DFT results

## Au3AgNi2 (P4/mmm)
MACE-MPA-0 (machine-learned potential) results
bulk modulus B: 132 GPa